NiO₆Sn₂Zn (R3, no. 146) | PBEsol | formation energy -1.40 eV per atom
Bi₂S₂Se (Immm, no. 71) | LDA | lowest optical phonon at the zone centre (negative if imaginary) -39.69 cm⁻¹
Ac₂FNO (P3m1, no. 156) | r²SCAN shifted to the HSE06 gap | onset of direct absorption at 1 per μm 3.67 eV | computed onset above band gap 0.71 eV | onset of direct absorption at 10 per μm 3.94 eV | direct absorption at 589 nm 0.00 per μm | efficiency of an ideal solar cell 0.5 μm thick by direct absorption 0.8 %
tetrachloromethane (Fdd2, no. 43) | HSE06+D3 | mean electron effective mass 2.10 electron masses
AgS₄Ti₂ (C2/m, no. 12) | HSE06 | computed band gap 0.00 eV
FeSi-type GaPd, n-type conduction | r²SCAN with spin–orbit coupling (remark: The undoped crystal's own electrons and holes change the coefficient by 10 μV/K or more up to 10²¹ per cm³ at 300 K, up to 10²¹ at 600 K and up to 10²¹ at 900 K, and the second set's often at heavier doping and lower temperature too. Those values, of which some even have their sign reversed, hang on the overlap, and on giving electrons and holes the same relaxation time. HSE06 gives these bands no gap) | Seebeck coefficient at 900 K (doping 1e+18 per cm³) 20 μV/K | Seebeck coefficient at 900 K (doping 1e+19 per cm³) 20 μV/K | Seebeck coefficient at 900 K (doping 1e+20 per cm³) 20 μV/K | Seebeck coefficient at 900 K (doping 1e+21 per cm³) 18 μV/K
Ba4PdAu (P4/mmm) | r2SCAN | interband ε2 (0.5 eV) 42 | interband ε2 (0.75 eV) 27 | interband ε2 (1 eV) 33 | interband ε2 (1.25 eV) 23 | interband ε2 (1.5 eV) 12 | interband ε2 (2 eV) 3.9
C₁₈H₁₂FeN₅O₃ (P2₁, no. 4) | r²SCAN+rVV10 | site moments (Fe) 0.93 μB